Simulation summary

| Formula | Space group | Theory | Unit-cell volume (2 atoms) [Å³] |
|---|---|---|---|
| AgAu | P4/mmm | PBEsol | 33.48 |